Simulation summary

When HfTiN₂Cl₂ (Pmm2, No. 25) is calculated with LDA, the volume of the unit cell is 101.7 Å³, the number of atoms in the cell is 6 and the volume per atom is 16.94 Å³.
We ran HSE06 on LaCo2As2 (I4/mmm) (remark: doubtful) and found that its volume of the unit cell (10 atoms) is 169.7 Å³.
When ScHfP2 (C2/m) is calculated with PBEsol, the volume of the unit cell (Z = 2) is 141.3 Å³ and the volume per atom is 17.66 Å³.
We ran LDA on ZrSnS₂Se₂ (Pm, No. 6) and found that its volume of the unit cell is 141.5 Å³ and its number of atoms in the cell is 6.
When K₂MgSnO₄ (I4̄, No. 82) is calculated with HSE06, the volume of the unit cell (16 atoms) is 273.8 Å³.
When Mg₂Cu₃Ge (R3̄m, No. 166) is calculated with LDA, the volume of the unit cell (hexagonal axes) is 251.6 Å³ and the number of atoms in the cell is 18.
When Hf₄GeC₂Bi (P6̄m2, No. 187) is calculated with r2SCAN, the volume of the unit cell (Z = 1) is 135.8 Å³.
We ran PET-OMAD-S (machine-learned potential) on Hf₅Sb₄ (I4/m, No. 87) and found that its volume of the unit cell is 431.5 Å³ and its number of atoms in the cell is 18.
We ran r2SCAN+rVV10 on NaClO2 (C2/c) and found that its volume of the unit cell is 227.2 Å³ and its number of atoms in the cell is 16.
We ran r2SCAN+rVV10 on Li₂CaSiO₄ (I4̄2m, No. 121) and found that its volume of the unit cell is 161.6 Å³ and its number of formula units Z is 2.
When NbMnFe (Imma, No. 74) is calculated with PET-OMat-S (machine-learned potential), the volume of the unit cell (12 atoms) is 157.1 Å³ and the volume per atom is 13.09 Å³.
When Mg₂Cd₃S₅ (I4̄m2, No. 119) is calculated with BLYP, the volume of the unit cell is 519.2 Å³, the number of atoms in the cell is 20 and the volume per atom is 25.96 Å³.
We ran r2SCAN on NaCl-type ScH and found that its volume of the unit cell is 93.36 Å³ and its number of atoms in the cell is 8.
We ran SevenNet-0 (machine-learned potential) on Ba2BiTaO6 (P4/mmm) and found that its volume of the unit cell (Z = 1) is 163.0 Å³ and its volume per atom is 16.30 Å³.
We ran PBE on MoBr₃ (Pmmn, No. 59) and found that its volume of the unit cell is 597.0 Å³ and its number of atoms in the cell is 16.
We ran r2SCAN on Ba₂SrH₄(CN₂) (P4/mbm, No. 127) and found that its volume of the unit cell (Z = 2) is 356.0 Å³.